First-principles data

Mo2TeSe3 (space group P3m1) | HSE06 with spin-orbit coupling where it matters, at 300 K | HSE06 electron DOS mass: 2.29 m0
Cs6Cr2O7 (space group P21/c), carriers: electrons | HSE06 with spin-orbit coupling where it matters, at 300 K (remark: without spin-orbit coupling) | HSE06 electron DOS mass: 0.60 m0